| Formula | Symmetry | Theory | Result |
|---|---|---|---|
| CrPd9Ga2 | P4/mmm | r2SCAN | shear modulus 50.1 GPa; Young's modulus 137 GPa; Poisson ratio 0.37; density 10.8 g/cm³; hydrostatic bulk modulus 173 GPa; universal anisotropy index 1.6 |
| orthorhombic Zr3Rh2PdZn2Al | Amm2 | r2SCAN | states at the Fermi level per eV per atom of its element (Zr 4d) 1.06; states at the Fermi level per eV per atom of its element (Rh 4d) 0.42; states at the Fermi level per eV per atom of its element (Pd 4d) 0.18; states at the Fermi level per eV per atom of its element (Zn 3d) 0.012; states at the Fermi level per eV per atom of its element (Al 3p) 0.74 |